Simulation summary

At the r2SCAN level, InAuCu2Sn8 in I4/mmm shows a heat of formation of 0.10 eV atom⁻¹.
At the r2SCAN level, TiAgF6 in P-1, no. 2 shows a heat of formation of -2.77 eV atom⁻¹.
At the r2SCAN+rVV10 level, Ta2Co5NiAl4 in I4/mmm, no. 139 shows a heat of formation of -0.40 eV atom⁻¹.
At the r2SCAN level, LaPdPtIn2 in P4/nmm, no. 129 shows a heat of formation of -0.83 eV atom⁻¹.